Computed values

crystal, space group, system, functional, result
B19 VPt (001), -, "outermost layer Pt, subsurface V", DFT (r2SCAN), sphere-integrated magnetisation of the outermost vanadium atoms 1.75 Bohr magnetons
marinite Li2Mn(SO4)2 (010), -, "outermost layer O (out of LiO2), subsurface SO, LiO (out of LiO2) and O", r2SCAN+U, sphere-integrated magnetisation of the outermost manganese atoms 4.13 Bohr magnetons
Cs3CoBr5 (100), "I4/mcm, tetragonal", "outermost layer Cs, subsurface 2 Br", r2SCAN+U+rVV10, sphere-integrated magnetisation of the outermost cobalt atoms 2.59 Bohr magnetons
Ag(AsF6)F, Pnma, "(011) surface, ending in F over F", DFT (r2SCAN), sphere-integrated magnetisation of the outermost silver atoms 0.46 Bohr magnetons
Nb4VS8 (10-10), "P6_3/mmc, hexagonal", "outermost layer a half-occupied layer of Nb, subsurface 2 S", DFT (r2SCAN), sphere-integrated magnetisation of the outermost vanadium atoms 1.70 Bohr magnetons
KGdW2O8 (110), "C2/c, monoclinic", "outermost layer 3 O, subsurface W2O2", DFT (r2SCAN), sphere-integrated magnetisation of the outermost gadolinium atoms 6.88 Bohr magnetons
cubic perovskite BaMoO3, Pm-3m, "(111) surface, ending in half a plane of Mo over BaO3", DFT (r2SCAN), sphere-integrated magnetisation of the outermost molybdenum atoms 1.26 Bohr magnetons
Gd8Sn3O8 (100), "C2/m, monoclinic", "outermost layer a half-occupied layer of Sn, subsurface O", DFT (r2SCAN), sphere-integrated magnetisation of the outermost gadolinium atoms 6.83 Bohr magnetons
Mg4VO5 (310), "I4/m, tetragonal", "outermost layer Mg4VO5, subsurface Mg4VO5", r2SCAN+U, sphere-integrated magnetisation of the outermost vanadium atoms 2.23 Bohr magnetons